Calculated properties

DFT (r2SCAN) run on CoNi3 in P63/mmc finished: density ρ = 9.21 g cm⁻³, formation energy with respect to competing phases = 37 meV atom⁻¹, cohesive energy = 4.65 eV per atom, total density of states (TDOS) at E_F = 1.29 per eV per atom
r2SCAN+rVV10 run on Y2InGa2N5 in No. 107 finished: electron effective mass = 0.29 m_0
DFT (r2SCAN) run on YPaO4 in No. 141, temperature: 300 finished: κ_L,c(300 K) from DFT (r2SCAN) + phonon BTE = 9.63 W/m·K
DFT (PBEsol) run on Zr2C3 in No. 63 (remark: without LO-TO splitting) finished: highest phonon wavenumber at q = 0 (without LO–TO splitting) = 1049 1/cm
r2SCAN shifted to the HSE06 gap run on Na4CeO4 in No. 12 finished: RI (long-wavelength limit) = 1.77, high-frequency relative permittivity = 3.15, refractive index at a wavelength of 589 nm = 1.83, long-wavelength Δn = 0.139, birefringence at 589 nm = 0.161, Abbe number (ν_d) = 19
DFT (r2SCAN) run on V6C5 in P3112, dilute Cu solute (remark: it replaces V; with a chemical potential of -1.21 eV for the replaced atom) finished: enthalpy of dissolution of the solute from its elemental form = 2.46 eV
r2SCAN+rVV10 run on BaIn2Se4 in No. 97 finished: band gap pressure coefficient = -41.9 meV/GPa, calculated band gap volume deformation potential = 1.25 eV, calculated direct band gap deformation potential ∂E_g,dir/∂ln V = -0.89 eV, bulk modulus under hydrostatic loading = 29.8 GPa
r2SCAN+SOC run on Zr2AgAl in No. 123, +0.5% uniaxial strain along [110] (remark: doubtful: the average over energy may be far from the value at the Fermi level itself, and can even change the other way) finished: average DOS within approximately ±0.2 eV of the Fermi level = 0.802 states/eV per atom
DFT (r2SCAN) run on Ti4WRu3 in No. 123 finished: heat of formation = -0.61 eV per atom
hybrid DFT (HSE06) run on ordered Ge1.5Si1.5C in No. 25, at 6 GPa (remark: doubtful) finished: calculated electronic band gap = 0.33 eV
DFT (r2SCAN) run on ordered ZnGe0.5Si0.5N2 in No. 82 finished: maximum polar-mode LO frequency ω_LO = 936 1/cm
r2SCAN+rVV10 shifted to the HSE06 gap run on Ra2ZnSb2 in No. 72 finished: calculated absorption onset energy minus bandgap = 0.25 eV, direct optical absorption onset E_onset at 10 μm⁻¹ = 1.91 eV, α_direct at λ = 589 nm = 23 per μm, photovoltaic efficiency limit of a 0.5 μm film from direct optical transitions = 24.9 %
r2SCAN+U run on K2Ni2C6O15 in No. 167 finished: heat of formation = -1.54 eV per atom
RPBE run on Co2FeSi in Fm-3m, (110) surface finished: energy of hydrogen adsorption with the revised Perdew–Burke–Ernzerhof (RPBE) functional = -0.57 eV, RPBE adsorption energy of OH = -0.09 eV, difference in adsorption energy (H minus OH) calculated with the RPBE functional = -0.48 eV
DFT (r2SCAN) run on La3Ag4In2 in No. 12 finished: unscreened plasma energy of the conduction electrons = 3.28 eV, lowest of the three principal unscreened plasma energies = 2.74 eV, first (lowest) plasmon energy = 11.04 eV, −Re(ε)/Im(ε) at a wavelength of 633 nm = 0.60, solar absorptance α_s (opaque) = 39 %, visible light transmittance of a 10 nm film = 36 %
DFT (PBEsol) run on MgZrZn2 in Fm-3m, (110) surface, 20.7 Å film finished: average DOS within approximately ±0.2 eV of the Fermi level = 0.417 states/eV per atom